Simulation summary

* Ba2Pd6AsP in R-3m, No. 166: r²SCAN shear modulus 28.1 GPa, Young's modulus 76.9 GPa, Poisson ratio 0.37, density 8.06 g/cm³, hydrostatic bulk modulus 96.4 GPa, universal anisotropy index 0.76
* La2MnIr3 in R-3m, No. 166: r²SCAN shear modulus 46.0 GPa, Young's modulus 125 GPa, Poisson ratio 0.36, density 13.2 g/cm³, hydrostatic bulk modulus 143 GPa, universal anisotropy index 1.1
* CaCu2Ga3 in P6/mmm, No. 191: r²SCAN shear modulus 56.8 GPa, Young's modulus 140 GPa, Poisson ratio 0.23, density 6.30 g/cm³, hydrostatic bulk modulus 86.0 GPa, universal anisotropy index 0.11
* SrSi2O5 in C2/c, No. 15: r²SCAN shear modulus 36 GPa, Young's modulus 91 GPa
* Mg2FeRuGe2 in Ibam, No. 72: r²SCAN shear modulus 49.7 GPa, Young's modulus 127 GPa, Poisson ratio 0.28, density 5.82 g/cm³, hydrostatic bulk modulus 95.8 GPa, universal anisotropy index 0.23
* Cd3SiAs3 in P2/c, No. 13: r2SCAN+rVV10 shear modulus 12 GPa, Young's modulus 35 GPa
* NbRhPdAu in I-4m2, No. 119: r²SCAN shear modulus 81.6 GPa, Young's modulus 219 GPa, Poisson ratio 0.34, density 13.3 g/cm³, hydrostatic bulk modulus 226 GPa, universal anisotropy index 1.3
* Sn6Te3Se2S in C2/m: r2SCAN+rVV10 shear modulus 31.4 GPa, Young's modulus 78.3 GPa, Poisson ratio 0.25, density 6.20 g/cm³, hydrostatic bulk modulus 51.5 GPa, universal anisotropy index 2.2
* BaIn2O4 in P21/m: r²SCAN shear modulus 43.0 GPa, Young's modulus 114 GPa, Poisson ratio 0.33, density 6.50 g/cm³, hydrostatic bulk modulus 110 GPa, universal anisotropy index 0.93
* Sc4Ge2O in I4/mmm, No. 139: r²SCAN shear modulus 61.1 GPa, Young's modulus 153 GPa, Poisson ratio 0.25, density 4.46 g/cm³, hydrostatic bulk modulus 103 GPa, universal anisotropy index 0.26
* BaCu2 in P6/mmm, No. 191: r²SCAN shear modulus 20.9 GPa, Young's modulus 53.9 GPa, Poisson ratio 0.29, density 5.96 g/cm³, hydrostatic bulk modulus 42.8 GPa, universal anisotropy index 0.06
* Sc5SbTe5 in C2/m, No. 12: r2SCAN+rVV10 shear modulus 38 GPa, Young's modulus 94 GPa